First-principles data

When beta-TeO2 [Pbca] (at 600 K) is calculated with r²SCAN+rVV10, the lattice thermal conductivity is 2.1 W/(m K), the isotopically pure lattice thermal conductivity is 2.1 W/(m K), the lattice thermal conductivity in 100 nm grains is 1.9 W/(m K), the lattice thermal diffusivity is 0.84 mm²/s, the isochoric heat capacity is 2.54 MJ/(m³ K) and the heat capacity weighted anharmonic linewidth percent of frequency is 5.3.

When KBa₃NbO₆ [#167] (600 K) is calculated with r2SCAN, the lattice thermal conductivity is 1.6 W/(m K), the isotopically pure lattice thermal conductivity is 1.6 W/(m K), the lattice thermal conductivity in 100 nm grains is 1.4 W/(m K), the lattice thermal diffusivity is 0.68 mm²/s, the isochoric heat capacity is 2.29 MJ/(m³ K) and the heat capacity weighted anharmonic linewidth percent of frequency is 6.3.

In experiments on LiMgPO4 (Pnma), the thermal conductivity is 7.1 W/(m K) (ceramic, sintered tape). We ran r2SCAN on olivine lithium magnesium orthophosphate (300 K) and found that its lattice thermal conductivity is 5.4 W/(m K), its isotopically pure lattice thermal conductivity is 5.5 W/(m K), its lattice thermal conductivity in 100 nm grains is 4.3 W/(m K), its lattice thermal diffusivity is 2.0 mm²/s, its isochoric heat capacity is 2.75 MJ/(m³ K) and its heat capacity weighted anharmonic linewidth percent of frequency is 3.6.

When pyrochlore cadmium pyroantimonate (600 K) is calculated with r2SCAN, the lattice thermal conductivity is 3.1 W/(m K), the isotopically pure lattice thermal conductivity is 3.1 W/(m K), the lattice thermal conductivity in 100 nm grains is 2.5 W/(m K), the lattice thermal diffusivity is 1.0 mm²/s, the isochoric heat capacity is 3.09 MJ/(m³ K) and the heat capacity weighted anharmonic linewidth percent of frequency is 4.1.

We ran r²SCAN+rVV10 on defect chalcopyrite HgGa2Se4 [I-4] (at 300 K) and found that its lattice thermal conductivity is 2.1 W/(m K), its isotopically pure lattice thermal conductivity is 2.2 W/(m K), its lattice thermal conductivity in 100 nm grains is 1.1 W/(m K), its lattice thermal diffusivity is 1.4 mm²/s, its isochoric heat capacity is 1.54 MJ/(m³ K) and its heat capacity weighted anharmonic linewidth percent of frequency is 1.7.

When Ca₃BiAs [#59] (300 K) is calculated with r²SCAN+rVV10, the lattice thermal conductivity is 0.91 W/(m K), the isotopically pure lattice thermal conductivity is 0.92 W/(m K), the lattice thermal conductivity in 100 nm grains is 0.76 W/(m K), the lattice thermal diffusivity is 0.69 mm²/s, the isochoric heat capacity is 1.31 MJ/(m³ K) and the heat capacity weighted anharmonic linewidth percent of frequency is 5.9.

In experiments on CaTiSiO5 (sphene), the thermal conductivity is 2.34 W/(m K). When CaTiSiO5 [C2/c] (at 300 K) is calculated with r2SCAN, the lattice thermal conductivity is 3.4 W/(m K), the isotopically pure lattice thermal conductivity is 3.4 W/(m K), the lattice thermal conductivity in 100 nm grains is 3.0 W/(m K), the lattice thermal diffusivity is 1.4 mm²/s, the isochoric heat capacity is 2.52 MJ/(m³ K) and the heat capacity weighted anharmonic linewidth percent of frequency is 4.0.

When AgSiBO₄ [#82] (600 K) is calculated with r2SCAN, the lattice thermal conductivity is 4.1 W/(m K), the isotopically pure lattice thermal conductivity is 4.1 W/(m K), the lattice thermal conductivity in 100 nm grains is 3.5 W/(m K), the lattice thermal diffusivity is 1.3 mm²/s, the isochoric heat capacity is 3.14 MJ/(m³ K) and the heat capacity weighted anharmonic linewidth percent of frequency is 3.8.

When SrSnGeO₅ [#15] (300 K) is calculated with r2SCAN, the lattice thermal conductivity (a) is 4.3 W/(m K), the lattice thermal conductivity (b) is 4.0 W/(m K) and the lattice thermal conductivity (c) is 3.5 W/(m K).

When Ca₂CoF₆ [#14] (300 K) is calculated with r²SCAN+U, the lattice thermal conductivity is 2.4 W/(m K), the isotopically pure lattice thermal conductivity is 2.4 W/(m K), the lattice thermal conductivity in 100 nm grains is 2.0 W/(m K), the lattice thermal diffusivity is 0.90 mm²/s, the isochoric heat capacity is 2.62 MJ/(m³ K) and the heat capacity weighted anharmonic linewidth percent of frequency is 3.9.

When Li₆UO₆ (hexalithium uranate) [#166] (600 K) is calculated with r2SCAN, the lattice thermal conductivity is 4.8 W/(m K), the isotopically pure lattice thermal conductivity is 4.8 W/(m K), the lattice thermal conductivity in 100 nm grains is 3.8 W/(m K), the lattice thermal diffusivity is 1.4 mm²/s, the isochoric heat capacity is 3.33 MJ/(m³ K) and the heat capacity weighted anharmonic linewidth percent of frequency is 6.3.

When CoNi₃Si₈ [#221] (600 K) is calculated with r2SCAN (remark: metallic, and in good metals electrons carry most of the heat; by r2SCAN, their part is 93 W/(m K) at 300 K; the lattice part leaves out scattering by electrons, so may be too high), the lattice thermal conductivity is 17 W/(m K), the isotopically pure lattice thermal conductivity is 18 W/(m K), the lattice thermal conductivity in 100 nm grains is 13 W/(m K), the lattice thermal diffusivity is 5.5 mm²/s, the isochoric heat capacity is 3.10 MJ/(m³ K) and the heat capacity weighted anharmonic linewidth percent of frequency is 0.97.